Task: estimate the PBEsol result for 3R delafossite CuYO₂ (applied [112̄0]–[11̄00] shear of +1.5%).
Answer: strain-induced change in total energy 0.649 meV per atom and shear stress σ_s 0.907 GPa

Q: What does r²SCAN-L give for spinel Mg₂GeO₄ (+3.6% axial strain in the [001] direction)?
A: The strain-induced change in total energy is 7.267 meV per atom and the stress along the uniaxial loading direction (positive for tension) is 7.539 GPa.

Task: estimate the MACE-MPA-0 (machine-learned potential) result for MnTlF₃ in Pm3̄m (+2% axial strain in the [001] direction).
Answer: strain-induced change in total energy 1.320 meV per atom and stress along the uniaxial loading direction (positive for tension) 1.287 GPa

Q: What does PBEsol+U give for GaZn₂NaO₄ in I4̄2m (+1% isotropic strain within the (110) plane)?
A: The strain-induced change in total energy is 1.091 meV per atom and the half-trace of the in-plane stress tensor (compression negative) is 1.713 GPa.